Computed values

Compound & Space group & Theory & Remark & Result \\
\hline
Lu2Bi2Hf3S12 & C2/m & r2SCAN+rVV10 & - & net moment 0.00 μB/formula unit \\
Be$_4$RhNb & Cmmm & r2SCAN meta-GGA & - & total magnetization 0.00 μB per formula unit \\
CrRb$_3$Ge$_2$O$_7$ & P6$_3$/mmc & PBE+U & another spin order may be lower & net moment 3.00 μB/formula unit \\
CdMgS$_2$ & P3m1 & r2SCAN+rVV10 & - & total magnetization per formula unit 0.00 μB \\
PbHf$_5$ & P-62m & r2SCAN meta-GGA & - & net moment per formula unit 0.00 μB \\
K2SiP2 & Ibam & r2SCAN+rVV10 & - & total spin moment 0.00 μB/formula unit \\
BiCrO4 & P6222 & r2SCAN+U & the magnetic order is undecided & total magnetic moment 1.00 μB per formula unit \\
Li$_3$Ni$_7$ & C2/m & r2SCAN meta-GGA & another spin order may be lower & total magnetic moment per formula unit 3.75 μB \\
CoMgTe$_3$ & P2$_1$/m & r2SCAN+rVV10 & - & total magnetic moment 0.00 μB per formula unit \\
Sc3Ir4Sn & R-3m & r2SCAN meta-GGA & - & total spin moment 0.92 μB/formula unit \\
InCsI2 & R-3m & r2SCAN+rVV10 & - & total magnetization 0.00 μB per formula unit \\
iron tetrafluoride (FeF$_4$) & I4/m & r2SCAN+U & - & magnetic moment 1.33 μB/formula unit \\
barium metaphosphate (BaP$_2$O$_6$) & P-31m & GGA-PBE & - & total magnetization per formula unit 0.00 μB \\
Rb2NaTlF6 & Fm-3m & r2SCAN0 & - & total magnetic moment per formula unit 0.00 μB \\
Ir$_4$FeMn$_5$ & I4$_1$md & r2SCAN meta-GGA & - & magnetic moment 0.00 μB/formula unit \\
NiAs-type IrSb & - & GGA-PBEsol & - & total magnetic moment per formula unit 0.00 μB \\
SrLiPo$_3$ & Cmcm & GGA-PBEsol & - & total spin moment per formula unit 0.00 μB \\
lithium niobate-type magnesium titanate & - & r2SCAN+U & - & magnetic moment 0.00 μB per formula unit \\
NaSrHg & I4/mmm & r2SCAN+rVV10 & - & total magnetic moment per formula unit 0.00 μB \\
C14 Ru$_2$Sc & - & GGA-PBE & - & net moment 0.00 μB/formula unit \\
Ti$_2$MnZnO$_6$ & R3 & r2SCAN+U & - & total magnetization per formula unit 0.00 μB \\
RbTaO$_4$H$_2$ & Ama2 & r2SCAN meta-GGA & - & total magnetization 0.00 μB per formula unit \\
TiPd$_2$O$_6$ & C2/m & r2SCAN meta-GGA & - & total magnetization per formula unit 0.00 μB \\
HfKCsF$_6$ & P3m1 & HSE06 hybrid DFT & - & total spin moment 0.00 μB/formula unit \\